Crystal & Symmetry & System & Method & Result & expt. \\
\hline
Fe$_4$O$_5$ & Cmcm & - & r2SCAN+U & vibrational contribution to the entropy at 50 K 6.3 J/(mol K); vibrational contribution to the entropy at 100 K 36.0 J/(mol K); vibrational contribution to the entropy at 200 K 110.7 J/(mol K); vibrational contribution to the entropy at 298 K 176.4 J/(mol K); vibrational contribution to the entropy at 600 K 315.0 J/(mol K); vibrational contribution to the entropy at 1000 K 425.7 J/(mol K) & - \\
Mg$_5$Pd$_6$Ga & Immm & - & r2SCAN & E_above_hull 0.0 meV per atom; cohesive energy 3.72 eV/atom; Fermi-level density of states 0.38 per eV per atom; band value of the electronic specific heat coefficient 10.8 mJ/(mol K²); calculated density 7.44 g/cm^3 & - \\
TiCoIrPt & P4$_2$22 & - & PBEsol+DMFT & electronic heat capacity coefficient 50.68 mJ/(mol K²) & - \\
Nb14RuPd & Cmmm & - & r2SCAN & E_above_hull 24 meV per atom; cohesive energy 6.38 eV/atom; Fermi-level density of states 0.92 per eV per atom; band value of the electronic specific heat coefficient 34.9 mJ/(mol K²); calculated density 8.96 g/cm^3 & - \\
Ta$_6$IrSn & Pm-3 & - & r2SCAN & E_above_hull 62 meV per atom; cohesive energy 7.52 eV/atom; Fermi-level density of states 0.88 per eV per atom; band value of the electronic specific heat coefficient 16.56 mJ/(mol K²); calculated density 16.34 g/cm^3; energy of formation including the spin-orbit interaction -0.274 eV/atom & - \\
Sc$_2$Co$_5$ZnSi$_2$ & P4/mbm & - & r2SCAN & E_above_hull 120 meV per atom; cohesive energy 4.62 eV/atom; Fermi-level density of states 0.33 per eV per atom; band value of the electronic specific heat coefficient 7.9 mJ/(mol K²); calculated density 6.40 g/cm^3 & - \\
Pu$_2$Br$_3$Cl & C2/m & - & r2SCAN+rVV10 & E_above_hull 32 meV per atom; cohesive energy 4.12 eV/atom; Fermi-level density of states 0.12 per eV per atom; band value of the electronic specific heat coefficient 1.68 mJ/(mol K²); calculated density 6.66 g/cm^3; energy of formation including the spin-orbit interaction -1.815 eV/atom & - \\
Ga$_3$AlP$_4$ & I-42m & - & r2SCAN & vibrational contribution to the entropy at 50 K 13.6 J/(mol K); vibrational contribution to the entropy at 100 K 51.2 J/(mol K); vibrational contribution to the entropy at 200 K 130.4 J/(mol K); vibrational contribution to the entropy at 298 K 193.6 J/(mol K); vibrational contribution to the entropy at 600 K 321.6 J/(mol K); vibrational contribution to the entropy at 1000 K 421.6 J/(mol K) & - \\
Ti2AlN & P63/mmc & +1.12% shear strain between [0001] and [11-20] & PBEsol+DMFT & electronic heat capacity coefficient 5.552 mJ/(mol K²) & unstrained Ti2AlN (MAX phase, P63/mmc): Sommerfeld coefficient = 5.92 mJ/(mol K²) (low-temperature heat capacity) \\
Pd3Au12Zn & P4/mmm & - & r2SCAN & E_above_hull 27 meV per atom; cohesive energy 3.53 eV/atom; Fermi-level density of states 0.33 per eV per atom; band value of the electronic specific heat coefficient 12.3 mJ/(mol K²); calculated density 17.01 g/cm^3; energy of formation including the spin-orbit interaction -0.105 eV/atom & - \\
La$_6$RhSn$_2$ & P-62m & - & r2SCAN & E_above_hull 47 meV per atom; cohesive energy 4.63 eV/atom; Fermi-level density of states 0.96 per eV per atom; band value of the electronic specific heat coefficient 20.43 mJ/(mol K²); calculated density 6.81 g/cm^3; energy of formation including the spin-orbit interaction -0.677 eV/atom & - \\
Cd$_3$BeS$_4$ & P-43m & - & r2SCAN & vibrational contribution to the entropy at 50 K 36.8 J/(mol K); vibrational contribution to the entropy at 100 K 89.6 J/(mol K); vibrational contribution to the entropy at 200 K 180.8 J/(mol K); vibrational contribution to the entropy at 298 K 248.0 J/(mol K); vibrational contribution to the entropy at 600 K 378.4 J/(mol K); vibrational contribution to the entropy at 1000 K 478.4 J/(mol K) & - \\
AuGeSe3 & Pm & - & PET-MAD, harmonic, at constant volume, on a structure that the potential relaxed and DFT didn't & MLIP harmonic C$_V$(298 K) 118.0 J/(mol K) & - \\
Rh$_3$Sb & I4/mmm & - & r2SCAN & E_above_hull 59 meV per atom; cohesive energy 4.94 eV/atom; Fermi-level density of states 0.57 per eV per atom; band value of the electronic specific heat coefficient 5.36 mJ/(mol K²); calculated density 11.74 g/cm^3; energy of formation including the spin-orbit interaction -0.215 eV/atom & - \\
Hf$_3$NbCN$_3$ & Pm-3m & - & PBEsol+DMFT & electronic heat capacity coefficient 6.872 mJ/(mol K²) & - \\
Ta$_3$NbAs$_4$O$_4$ & P1 & - & PBEsol+DMFT & electronic heat capacity coefficient 12.97 mJ/(mol K²) & - \\
AgIn$_2$S$_4$ & Fd-3m & - & r2SCAN & E_above_hull 96 meV per atom; cohesive energy 3.30 eV/atom; Fermi-level density of states 0.99 per eV per atom; band value of the electronic specific heat coefficient 16.38 mJ/(mol K²); calculated density 4.89 g/cm^3 & - \\
copper sesquioxide (Cu2O3) & Fdd2 & - & PBEsol & lowest optical phonon frequency at Γ (imaginary shown as negative) 138.9 cm-1; linear CTE α$_{avg}$ (300 K) 5.962 ×10⁻⁶ K⁻¹; Grüneisen constant γ at room temperature 0.500; constant-pressure heat capacity (Cp) at room temperature 94.00 J/(mol K); S(298.15 K) 90.20 J/(mol K) & - \\
FeB-type lanthanum monosilicide (LaSi) & - & - & PBEsol & lowest optical phonon frequency at Γ (imaginary shown as negative) 79.33 cm-1; linear CTE α$_{avg}$ (300 K) 8.552 ×10⁻⁶ K⁻¹; Grüneisen constant γ at room temperature 1.178; constant-pressure heat capacity (Cp) at room temperature 48.30 J/(mol K); S(298.15 K) 68.66 J/(mol K) & linear thermal expansion coefficient = 8.3 10⁻⁶/K (293 to 793 K) \\
NiSi(BO$_3$)$_2$ & R-3 & - & r2SCAN+U & heat capacity C$_v$ at 50 K 6 J/(mol K); heat capacity C$_v$ at 100 K 32 J/(mol K); heat capacity C$_v$ at 200 K 94 J/(mol K); heat capacity C$_v$ at 298 K 139 J/(mol K); heat capacity C$_v$ at 600 K 204 J/(mol K); heat capacity C$_v$ at 1000 K 230 J/(mol K) & - \\
MnRe3Ga4Si4 & I4mm & -1.5% uniaxial strain along [110] & PBEsol+DMFT & electronic heat capacity coefficient 1.48 mJ/(mol K²) & - \\
Ba$_3$P & R-3m & - & r2SCAN+rVV10 & E_above_hull 41 meV per atom; cohesive energy 3.31 eV/atom; Fermi-level density of states 0.18 per eV per atom; band value of the electronic specific heat coefficient 1.68 mJ/(mol K²); calculated density 3.41 g/cm^3 & - \\
Pd$_7$PtAu$_4$ & P-1 & - & r2SCAN & E_above_hull 47 meV per atom; cohesive energy 4.04 eV/atom; Fermi-level density of states 1.10 per eV per atom; band value of the electronic specific heat coefficient 31.1 mJ/(mol K²); calculated density 15.1 g/cm^3; energy of formation including the spin-orbit interaction -0.047 eV/atom & - \\
Cs$_3$Cr$_2$Br$_9$ & P6$_3$/mmc & - & r2SCAN+U+rVV10 & vibrational contribution to the entropy at 50 K 132 J/(mol K); vibrational contribution to the entropy at 100 K 294 J/(mol K); vibrational contribution to the entropy at 200 K 504 J/(mol K); vibrational contribution to the entropy at 298 K 637 J/(mol K); vibrational contribution to the entropy at 600 K 876 J/(mol K); vibrational contribution to the entropy at 1000 K 1054 J/(mol K) & - \\